DFT results

compound; symmetry; method; result
barium nitride BaN4; P-1, no. 2; DFT (r2SCAN); "C24 10.1 GPa; C25 4.6 GPa; C26 1.1 GPa; C34 5.0 GPa; C35 -9.3 GPa; C36 -3.2 GPa"
C7H5MnNO5; P21/c, no. 14; r2SCAN+rVV10; "C11 43.7 GPa; C12 14.5 GPa; C13 16.8 GPa; C22 84.7 GPa; C23 41.1 GPa; C33 60.7 GPa"
magnesium gold germanide Mg4Au5Ge; P4/mmm, no. 123; DFT (r2SCAN); "C11 108 GPa; C12 89.3 GPa; C13 86.6 GPa; C33 113 GPa; C44 42.3 GPa; C66 46.0 GPa"
magnesium zinc oxide Mg2ZnO3; Cmc21, no. 36; DFT (r2SCAN); "C11 204 GPa; C12 111 GPa; C13 99.8 GPa; C22 203 GPa; C23 99.9 GPa; C33 172 GPa"
manganese aluminum silicide MnAlSi; Pnma, no. 62; DFT (r2SCAN); "C44 212 GPa; C55 208 GPa; C66 176 GPa"
Cd2Si2As3P; C2; DFT (r2SCAN); C46 1.4 GPa
AgGaSiS4; I-4; DFT (r2SCAN); C16 -1.4 GPa
Co7(TeO3)4Br6; C2/c; r2SCAN+U; "C44 19.7 GPa; C55 16.6 GPa; C66 15.4 GPa; C15 -4.4 GPa; C25 -3.2 GPa; C35 -10.5 GPa"
Ag3(PO4)2; P-1; DFT (r2SCAN); "C45 -1.0 GPa; C46 2.3 GPa; C56 -6.9 GPa"
barium zinc tantalate; P-3m1, no. 164; DFT (r2SCAN); "C11 268 GPa; C12 101 GPa; C13 86.5 GPa; C33 287 GPa; C44 61.2 GPa; C14 21.2 GPa"
Fe3(O2)4(PO4)2; P-1, no. 2; r2SCAN+U+rVV10; "C44 8.5 GPa; C55 8.1 GPa; C66 15.6 GPa; C14 -0.5 GPa; C15 3.2 GPa; C16 4.4 GPa"
Pd2AuZn2 intermetallic; P4/mbm, no. 127; DFT (r2SCAN); "C11 149 GPa; C12 143 GPa; C13 124 GPa; C33 207 GPa; C44 55.4 GPa; C66 19.2 GPa"
Ca8Mg2Ni intermetallic; C2/m, no. 12; DFT (r2SCAN); "C44 7.4 GPa; C55 10.9 GPa; C66 11.5 GPa; C15 -1.2 GPa; C25 4.9 GPa; C35 -4.5 GPa"
Y4SnAsSe2; P2/m; r2SCAN+rVV10; "C11 131 GPa; C12 38.0 GPa; C13 49.4 GPa; C22 130 GPa; C23 52.7 GPa; C33 121 GPa"
Ba2CuMn(P2O7)2; P1; r2SCAN+U; "C24 2.7 GPa; C25 11.4 GPa; C26 0.3 GPa; C34 -0.4 GPa; C35 -5.5 GPa; C36 5.1 GPa"
strontium aluminum niobate; Fm-3m, no. 225; DFT (r2SCAN); "C11 320 GPa; C12 118 GPa; C44 129 GPa"
BaGeS3; C2/m, no. 12; r2SCAN+rVV10; C46 3.6 GPa
Y5Mg4In intermetallic; P4/mmm, no. 123; DFT (r2SCAN); "C11 66.6 GPa; C12 37.1 GPa; C13 38.2 GPa; C33 66.5 GPa; C44 50.3 GPa; C66 48.1 GPa"
FeC2O4·2H2O; C2/c; r2SCAN+U+rVV10; "C11 21.6 GPa; C12 11.6 GPa; C13 16.9 GPa; C22 167 GPa; C23 36.0 GPa; C33 111 GPa"
calcium chromium germanide CaCr6Ge6; Amm2, no. 38; DFT (r2SCAN); "C44 70.8 GPa; C55 89.4 GPa; C66 81.3 GPa"
calcium scandium vanadium oxide Ca2ScVO6; P21/c, no. 14; DFT (r2SCAN); C46 6.0 GPa
yttrium indium telluride YInTe2; C2/m, no. 12; r2SCAN+rVV10; "C44 14.4 GPa; C55 26.2 GPa; C66 5.8 GPa; C15 2.3 GPa; C25 7.2 GPa; C35 -4.0 GPa"
titanium cobalt germanide Ti4Co7Ge6; Im-3m, no. 229; DFT (r2SCAN); "C11 307 GPa; C12 107 GPa; C44 112 GPa"
Fe3O4F2; C2/m, no. 12; r2SCAN+U; "C11 252 GPa; C12 73.6 GPa; C13 120 GPa; C22 406 GPa; C23 81.4 GPa; C33 276 GPa"